Calculated properties

formula  space group  functional  result
LaZr2Ag  No. 99  DFT (r2SCAN)  Ag 4d PDOS per atom integrated over occupied states 9.7; occupied Ag 4d band centre relative to E_F -5.26 eV
YMg4Ir  No. 51  DFT (r2SCAN)  Y 4d PDOS per atom integrated over occupied states 2.5; occupied Y 4d band centre relative to E_F -1.54 eV; Ir 5d PDOS per atom integrated over occupied states 8.7; occupied Ir 5d band centre relative to E_F -2.46 eV
HfRu4Sn3  No. 139  DFT (r2SCAN)  Hf 5d PDOS per atom integrated over occupied states 2.9; occupied Hf 5d band centre relative to E_F -3.58 eV; Ru 4d PDOS per atom integrated over occupied states 7.6; occupied Ru 4d band centre relative to E_F -2.95 eV; Sn 5s PDOS per atom integrated over occupied states 1.2; occupied Sn 5s band centre relative to E_F -9.27 eV
Rb3La2UTe6  No. 12  r2SCAN+rVV10  Rb 4p PDOS per atom integrated over occupied states 6.0; centre of gravity of the occupied Rb 4p states with respect to the top of the valence band -12.09 eV; La 5d PDOS per atom integrated over occupied states 1.8; La 4f PDOS per atom integrated over occupied states 0.2; centre of gravity of the occupied La 4f states with respect to the top of the valence band -2.05 eV; U 6d PDOS per atom integrated over occupied states 1.9
Cs3NbPo4  I-43m  r2SCAN+rVV10  Cs 5p PDOS per atom integrated over occupied states 6.0; centre of gravity of the occupied Cs 5p states with respect to the top of the valence band -8.54 eV; Nb 4d PDOS per atom integrated over occupied states 4.0; centre of gravity of the occupied Nb 4d states with respect to the top of the valence band -1.58 eV; Po 6p PDOS per atom integrated over occupied states 4.7; centre of gravity of the occupied Po 6p states with respect to the top of the valence band -1.14 eV
Y3Ir7Zn2  No. 166  DFT (r2SCAN)  Y 4d PDOS per atom integrated over occupied states 2.1; occupied Y 4d band centre relative to E_F -2.99 eV; Ir 5d PDOS per atom integrated over occupied states 8.0; occupied Ir 5d band centre relative to E_F -3.08 eV; Zn 3d PDOS per atom integrated over occupied states 9.9; occupied Zn 3d band centre relative to E_F -7.43 eV
NaAgAs2O6  No. 15  DFT (r2SCAN)  Ag 4d PDOS per atom integrated over occupied states 9.9; centre of gravity of the occupied Ag 4d states with respect to the top of the valence band -1.33 eV; As 4s PDOS per atom integrated over occupied states 0.5; centre of gravity of the occupied As 4s states with respect to the top of the valence band -9.90 eV; As 4p PDOS per atom integrated over occupied states 1.2; centre of gravity of the occupied As 4p states with respect to the top of the valence band -6.03 eV
CaYIr4Ge4  No. 123  DFT (r2SCAN)  Y 4d PDOS per atom integrated over occupied states 2.0; occupied Y 4d band centre relative to E_F -3.12 eV; Ir 5d PDOS per atom integrated over occupied states 8.1; occupied Ir 5d band centre relative to E_F -3.37 eV; Ge 4s PDOS per atom integrated over occupied states 1.4; occupied Ge 4s band centre relative to E_F -9.95 eV
RhV2S4  No. 12  DFT (r2SCAN)  Rh 4d PDOS per atom integrated over occupied states 7.9; occupied Rh 4d band centre relative to E_F -3.20 eV; V 3d PDOS per atom integrated over occupied states 3.8; occupied V 3d band centre relative to E_F -2.26 eV; S 3p PDOS per atom integrated over occupied states 4.5; occupied S 3p band centre relative to E_F -4.37 eV
BaAu6Ge4  P1  DFT (r2SCAN)  Ge 4p PDOS per atom integrated over occupied states 2.9; occupied Ge 4p band centre relative to E_F -3.51 eV
CsPb(CO3)2  No. 15  DFT (r2SCAN)  C 2p PDOS per atom integrated over occupied states 1.4; occupied C 2p band centre relative to E_F -6.40 eV; O 2p PDOS per atom integrated over occupied states 4.7; occupied O 2p band centre relative to E_F -3.64 eV
Ba2CuZrTe5  Cmc21  r2SCAN+rVV10  Ba 5p PDOS per atom integrated over occupied states 6.0; occupied Ba 5p band centre relative to E_F -12.98 eV; Cu 3d PDOS per atom integrated over occupied states 9.7; occupied Cu 3d band centre relative to E_F -2.47 eV; Zr 4d PDOS per atom integrated over occupied states 2.8; Te 5s PDOS per atom integrated over occupied states 1.8
Ag2HfF6  C2/c  DFT (r2SCAN)  Ag 4d PDOS per atom integrated over occupied states 10; centre of gravity of the occupied Ag 4d states with respect to the top of the valence band -0.69 eV; Hf 5d PDOS per atom integrated over occupied states 1.4; centre of gravity of the occupied Hf 5d states with respect to the top of the valence band -5.42 eV; F 2p PDOS per atom integrated over occupied states 5.6; centre of gravity of the occupied F 2p states with respect to the top of the valence band -4.09 eV
C9H12N2O  No. 4  r2SCAN+rVV10  N 2p PDOS per atom integrated over occupied states 3.8; centre of gravity of the occupied N 2p states with respect to the top of the valence band -5.56 eV
Ba2MnTaO6  No. 15  r2SCAN+U  Ba 5p PDOS per atom integrated over occupied states 5.9; centre of gravity of the occupied Ba 5p states with respect to the top of the valence band -11.02 eV; Mn 3d PDOS per atom integrated over occupied states 4.9; centre of gravity of the occupied Mn 3d states with respect to the top of the valence band -3.77 eV; Ta 5d PDOS per atom integrated over occupied states 2.5; centre of gravity of the occupied Ta 5d states with respect to the top of the valence band -4.20 eV
Mo2C  Pbcn  DFT (r2SCAN)  Mo 4d PDOS per atom integrated over occupied states 5.1; occupied Mo 4d band centre relative to E_F -3.42 eV; C 2p PDOS per atom integrated over occupied states 3.2; occupied C 2p band centre relative to E_F -5.48 eV
TaNb6Ge  No. 166  DFT (r2SCAN)  Ta 5d PDOS per atom integrated over occupied states 3.9; occupied Ta 5d band centre relative to E_F -1.65 eV; Nb 4d PDOS per atom integrated over occupied states 4.3; occupied Nb 4d band centre relative to E_F -1.76 eV; Ge 4s PDOS per atom integrated over occupied states 1.3; occupied Ge 4s band centre relative to E_F -9.26 eV
InSn2Br5  No. 140  r2SCAN+rVV10  In 5s PDOS per atom integrated over occupied states 2.0; centre of gravity of the occupied In 5s states with respect to the top of the valence band -2.04 eV; In 5p PDOS per atom integrated over occupied states 0.8; Sn 5s PDOS per atom integrated over occupied states 1.9; centre of gravity of the occupied Sn 5s states with respect to the top of the valence band -4.99 eV; Sn 5p PDOS per atom integrated over occupied states 1.5
CsKIn2Cl4  No. 10  r2SCAN+rVV10  Cs 5p PDOS per atom integrated over occupied states 6.0; centre of gravity of the occupied Cs 5p states with respect to the top of the valence band -7.70 eV; K 3p PDOS per atom integrated over occupied states 6.0; centre of gravity of the occupied K 3p states with respect to the top of the valence band -13.18 eV; In 5s PDOS per atom integrated over occupied states 1.9; centre of gravity of the occupied In 5s states with respect to the top of the valence band -2.45 eV
La4SnSb2  No. 122  r2SCAN+rVV10  La 5d PDOS per atom integrated over occupied states 2.1; occupied La 5d band centre relative to E_F -2.01 eV; La 4f PDOS per atom integrated over occupied states 0.1; occupied La 4f band centre relative to E_F -1.60 eV; Sn 5s PDOS per atom integrated over occupied states 1.3; occupied Sn 5s band centre relative to E_F -7.03 eV
Sr2NiPt3Sb4  No. 115  DFT (r2SCAN)  Sb 5p PDOS per atom integrated over occupied states 3.7; occupied Sb 5p band centre relative to E_F -3.79 eV
Bi3SbTe6  No. 11  r2SCAN+rVV10  Te 5s PDOS per atom integrated over occupied states 1.9; centre of gravity of the occupied Te 5s states with respect to the top of the valence band -10.61 eV; Te 5p PDOS per atom integrated over occupied states 4.3; centre of gravity of the occupied Te 5p states with respect to the top of the valence band -2.11 eV
SrMgAuSn2  No. 119  DFT (r2SCAN)  Au 5d PDOS per atom integrated over occupied states 9.7; occupied Au 5d band centre relative to E_F -4.83 eV; Sn 5s PDOS per atom integrated over occupied states 1.6; occupied Sn 5s band centre relative to E_F -7.70 eV; Sn 5p PDOS per atom integrated over occupied states 3.6; occupied Sn 5p band centre relative to E_F -2.63 eV
KNd(CO3)2  No. 31  DFT (r2SCAN)  O 2p PDOS per atom integrated over occupied states 4.7; centre of gravity of the occupied O 2p states with respect to the top of the valence band -3.04 eV